First-principles data

- tetragonal SrLa₂Sc₂O₇ (I4/mmm): DFT-r2SCAN volume of the unit cell 341.3 Å³, number of atoms in the cell 24
- monoclinic Ti₄Zn₂O (C2/m): DFT-r2SCAN volume of the unit cell 198.1 Å³, number of atoms in the cell 14
- rhombohedral YInN₂ (R3̄m): LAK cell volume V (hexagonal axes, Z = 6) 336.1 Å³
- orthorhombic CO₂ (Pbcn): DFT (LDA) volume of the unit cell 141.1 Å³, number of atoms in the cell 12
- Cu2ZnSnSe2S2 (Pmn21): DFT-r2SCAN cell volume V (Z = 2) 342.7 Å³
- orthorhombic In₃AlP₃As (Amm2): DFT-PBEsol conventional cell volume 395.2 Å³, number of formula units Z 2
- rhombohedral PdAuAgBi (R3̄m): DFT-PBEsol volume of the unit cell (hexagonal axes, 24 atoms) 448.1 Å³
- hexagonal KO (P6₃/mmc): revPBE+D3 (remark: doubtful: it relaxed to a cell whose proportions differ from the given one's by over 8%) volume of the conventional unit cell (8 atoms) 148.4 Å³
- chalcopyrite-type BeSiP₂: r2SCAN+rVV10 unit cell volume 265.6 Å³, number of atoms in the cell 16
- monoclinic AgSbO₃ (C2/m): DFT-HSE06 unit cell volume (Z = 4) 285.8 Å³
- triclinic Mg₄Hg₂Te₃S₃ (P1): DFT-r2SCAN cell volume (Z = 1) 344.0 Å³
- PdTe2Se4 (Cmmm): r2SCAN+rVV10 unit cell volume 377.2 Å³, number of atoms in the cell 14
- vacancy-ordered double perovskite Rb₂SnBr₆ (Fm3̄m): PET-OMAD-S (machine-learned potential) cell volume 1200 Å³, number of atoms in the cell 36
- orthorhombic CaTeO₄ (Pbcn): DFT-HSE06 unit cell volume (24 atoms) 332.9 Å³
- CrAs2 (C2/m): DFT-r2SCAN cell volume (12 atoms) 198.5 Å³
- cubic HgAl₂S₄ (Fd3̄m): DFT-r2SCAN unit cell volume (56 atoms) 1099 Å³
- tetragonal TiCu₂Ni₂ (I4/mmm): MACE-MPA-0 (machine-learned potential) cell volume (Z = 2) 125.1 Å³
- rhombohedral Sc₄PdAu₂Ga (R3̄m): MACE-MPA-0 (machine-learned potential) unit-cell volume (hexagonal axes, 24 atoms) 462.5 Å³, volume per atom 19.27 Å³
- triclinic K₄Se₃S₃ (P1): r2SCAN+D3(BJ) cell volume 284.8 Å³, number of formula units Z 1
- monoclinic Rb₂SeS₄ (C2): r2SCAN+rVV10 unit cell volume (Z = 8) 1855 Å³
- tetragonal Mg₂CdHg₂Se₅ (I4̄m2): DFT (LDA) cell volume V (20 atoms) 537.4 Å³
- Mg3ZnTe4 (I-42m): DFT-r2SCAN volume of the conventional unit cell 519.2 Å³, number of formula units Z 2
- monoclinic La₈AuIn₂ (C2/m): DFT-r2SCAN cell volume 719.2 Å³, number of atoms in the cell 22, volume per atom 32.69 Å³
- trigonal Mo₂Tc₅Ge₂ (P3m1): DFT-r2SCAN unit cell volume (Z = 1) 129.5 Å³, volume per atom 14.39 Å³